According to DFT-PBE, lithium thiophosphate (#121) has a volume of the conventional unit cell (16 atoms) of 317.0 Å³ and a volume per atom of 19.81 Å³.